GFN1-xTB (tight binding) predicts that C8Si7Ta [No. 156] has a unit cell volume (Z = 1) of 185.6 Å³.

PET-OMat-S+D3(BJ) (machine-learned potential) predicts that MoS7SeW3 [No. 6] has a unit cell volume of 214.8 Å³ and a number of formula units Z of 1.

r2SCAN gives CdHgSTe [No. 160] a volume of the conventional unit cell (hexagonal axes) of 727.2 Å³ and a number of formula units Z of 6.

HSE06 gives Rh3Ru [No. 221] a unit cell volume of 53.58 Å³ and a number of atoms in the cell of 4.

r2SCAN predicts that FeNi3Y4 [No. 139] has a cell volume V of 605.2 Å³ and a number of formula units Z of 4.

PET-OMat-S (machine-learned potential) predicts that NbRe4W2 [No. 107] has a cell volume (14 atoms) of 222.2 Å³.

r2SCAN gives Fe3NiP4 [No. 26] a unit-cell volume (16 atoms) of 182.6 Å³.

PBE predicts that Ta3PdS [P4/nmm] has a unit-cell volume of 176.7 Å³, a number of atoms in the cell of 10 and a volume per atom of 17.67 Å³.

PBEsol predicts that B3CoNi2 [No. 63] has a unit cell volume (Z = 4) of 185.9 Å³ and a volume per atom of 7.747 Å³.

r²SCAN+U gives BeFeMnO4 [No. 62] a volume of the unit cell of 264.9 Å³ and a number of atoms in the cell of 28.

r²SCAN+rVV10 predicts that Cl6CuRuTl [No. 4] has a volume of the conventional unit cell (18 atoms) of 443.3 Å³.

PBEsol gives BiCLa3 [No. 221] a unit cell volume (5 atoms) of 136.8 Å³.

PET-OMat-S (machine-learned potential) gives Ag2Ba [No. 191] a conventional cell volume of 92.22 Å³ and a number of atoms in the cell of 3.

PBE predicts that CIn2O [No. 187] has a volume of the conventional unit cell (Z = 1) of 63.13 Å³ and a volume per atom of 15.78 Å³.

r²SCAN+D4 gives Cl4H4NP [No. 1] a cell volume of 184.9 Å³ and a number of formula units Z of 1.

B3PW91 predicts that SrAg2SiTe4 [I222] has a conventional cell volume of 507.5 Å³ and a number of formula units Z of 2.

PBE0 gives F48Hf8VZn7 [No. 148] a cell volume V (hexagonal axes) of 3156 Å³ and a number of atoms in the cell of 192.

revPBE predicts that CdCsSe3Tb [No. 63] has a cell volume V (24 atoms) of 835.2 Å³.

HSE06 gives Zr6MoCu [Pmmm] a volume of the conventional unit cell (8 atoms) of 164.9 Å³.

r2SCAN predicts that BaLuO6PbTa [No. 146] has a unit cell volume (hexagonal axes) of 441.9 Å³ and a number of formula units Z of 3.

PET-OMat-S (machine-learned potential) predicts that MgP2V [No. 194] has a volume of the conventional unit cell (Z = 2) of 128.9 Å³.

r²SCAN+D3(BJ) predicts that HfS4Se4Ti2Zr [No. 12] has a conventional cell volume of 533.9 Å³ and a number of formula units Z of 2.

PBE predicts that α-alane (aluminum trihydride) has a unit cell volume (hexagonal axes) of 206.4 Å³ and a number of atoms in the cell of 24.

PBEsol gives CaHPZn [No. 36] a volume of the unit cell (Z = 4) of 258.4 Å³ and a volume per atom of 16.15 Å³.

LDA predicts that SSc2Te [No. 123] has a volume of the conventional unit cell of 81.32 Å³, a number of atoms in the cell of 4 and a volume per atom of 20.33 Å³.

rSCAN predicts that hcp Ru [P63/mmc] has a conventional cell volume of 26.94 Å³, a number of atoms in the cell of 2 and a volume per atom of 13.47 Å³.

HSE06 gives O10TaV3 [No. 1] a unit-cell volume (14 atoms) of 151.4 Å³.

PBEsol predicts that FeNi2Pd [No. 160] has a unit cell volume (hexagonal axes, Z = 3) of 142.2 Å³ and a volume per atom of 11.85 Å³.

r2SCAN predicts that C3Cu2TaZr2 [No. 139] has a cell volume V (Z = 2) of 199.2 Å³.

PBEsol gives GeN4Sc2Zn [No. 82] a unit cell volume of 203.5 Å³, a number of formula units Z of 2 and a volume per atom of 12.72 Å³.

r2SCAN predicts that N3PRe [No. 15] has a volume of the conventional unit cell of 386.8 Å³ and a number of formula units Z of 8.

HSE06+D3 predicts that Al2CuTe4Tl [No. 119] has a cell volume V (16 atoms) of 467.7 Å³.